Crystal & Symmetry & System & Theory & Result \\
\hline
Cl$_{5}$CsK$_{4}$ & Pmmn, #59 & - & r²SCAN+rVV10, harmonic & ratio of the frequencies just above and just below the lowest phonon gap in r2SCAN (1 for a gapless spectrum) 1; zero-point energy (r2SCAN) 20.9 meV per atom; lattice vibrational entropy (r2SCAN, T = 298 K) 427 J/(mol K); constant-volume heat capacity at 298 K (r2SCAN, harmonic approximation) 243 J/(mol K) \\
Ba2HfTiO6 & Fm-3m & - & r²SCAN, harmonic & ratio of the frequencies just above and just below the lowest phonon gap in r2SCAN (1 for a gapless spectrum) 1.34; zero-point energy (r2SCAN) 55.1 meV per atom; lattice vibrational entropy (r2SCAN, T = 298 K) 233 J/(mol K) \\
CsPaSe3 & Pm-3m & element: Cs & r²SCAN+rVV10, harmonic & ratio of the frequencies just above and just below the lowest phonon gap in r2SCAN (1 for a gapless spectrum) 1.3; zero-point energy (r2SCAN) 18.6 meV per atom; lattice vibrational entropy (r2SCAN, T = 298 K) 237.5 J/(mol K); wavenumber of the octahedral tilting mode at the r2SCAN level (negative when imaginary) 29 1/cm; Cs phonon band center from r2SCAN 55 1/cm; mean force constant of Cs (r2SCAN) 24 N/m \\
Ag$_{3}$Rb$_{3}$Sb$_{6}$Sn$_{14}$ & Pm$\bar{3}$, #200 & element: Rb & r²SCAN+rVV10, harmonic & ratio of the frequencies just above and just below the lowest phonon gap in r2SCAN (1 for a gapless spectrum) 1; zero-point energy (r2SCAN) 18.8 meV per atom; lattice vibrational entropy (r2SCAN, T = 298 K) 1243 J/(mol K); Rb phonon band center from r2SCAN 42 1/cm; mean force constant of Rb (r2SCAN) 10 N/m; RMS displacement of Rb along one axis at 0 K (r2SCAN) 0.0718 Å \\
O$_{3}$S$_{3}$TiZr$_{2}$ & P31m, #157 & - & r²SCAN+D4, harmonic & ratio of the frequencies just above and just below the lowest phonon gap in r2SCAN (1 for a gapless spectrum) 1.04; zero-point energy (r2SCAN) 55.0 meV per atom; lattice vibrational entropy (r2SCAN, T = 298 K) 198.0 J/(mol K) \\
C$_{4}$ErNb$_{3}$ & R$\bar{3}$m, #166 & - & r²SCAN, harmonic & ratio of the frequencies just above and just below the lowest phonon gap in r2SCAN (1 for a gapless spectrum) 1.65; zero-point energy (r2SCAN) 66.3 meV per atom; lattice vibrational entropy (r2SCAN, T = 298 K) 155.2 J/(mol K) \\
H$_{2}$LiPt & R$\bar{3}$m, #166 & - & r²SCAN, harmonic & ratio of the frequencies just above and just below the lowest phonon gap in r2SCAN (1 for a gapless spectrum) 1.64; zero-point energy (r2SCAN) 141.7 meV per atom; lattice vibrational entropy (r2SCAN, T = 298 K) 64.0 J/(mol K) \\
AuCs$_{6}$SbTe & Imm2, #44 & - & r²SCAN+rVV10, harmonic & ratio of the frequencies just above and just below the lowest phonon gap in r2SCAN (1 for a gapless spectrum) 1.11; zero-point energy (r2SCAN) 9.5 meV per atom; lattice vibrational entropy (r2SCAN, T = 298 K) 561.6 J/(mol K) \\